First-principles data

compound & space group & functional & result \\
\hline
MnFeGa & P$\bar{3}$m1, No. 164 & PBE & unit cell volume (6 atoms) 73.92 Å³ \\
Sc$_{3}$GaAl$_{4}$O$_{12}$ & R3, No. 146 & PBEsol & cell volume V (hexagonal axes, Z = 3) 577.3 Å³ \\
Lu$_{12}$MnFe$_{2}$Pb$_{2}$ & I4/mmm, No. 139 & PBE & unit cell volume (Z = 2) 853.7 Å³ \\
SrPtZn$_{2}$ & R3m, No. 160 & r2SCAN & unit cell volume (hexagonal axes) 269.8 Å³; number of formula units Z 3; volume per atom 22.48 Å³ \\
Ca$_{3}$GeSe$_{2}$S$_{2}$ & P3$_{1}$, No. 144 & r2SCAN+rVV10 & volume of the unit cell (24 atoms) 581.3 Å³ \\
beta-InSe & - & rev-vdW-DF2 & volume of the conventional unit cell (Z = 4) 240.6 Å³ \\
WMo$_{2}$Te$_{2}$S$_{4}$ & P3m1, No. 156 & r2SCAN+rVV10 & conventional cell volume 188.5 Å³; number of atoms in the cell 9; volume per atom 20.94 Å³ \\
MgCuBiBr & P4/mmm, No. 123 & PET-OMat-S (machine-learned potential) & unit-cell volume 98.51 Å³; number of atoms in the cell 4 \\
RuPtO4 & Cmmm & HSE06 & conventional cell volume (12 atoms) 125.6 Å³ \\
KCeP4O12 & P21 & r2SCAN+U & unit cell volume 503.6 Å³; number of formula units Z 2 \\
BeFeN$_{2}$ & Pna2$_{1}$, No. 33 & r2SCAN & cell volume V 141.0 Å³; number of atoms in the cell 16 \\
3R-MoS2 & R3m & LDA & unit cell volume (hexagonal axes) 151.5 Å³; number of atoms in the cell 9 \\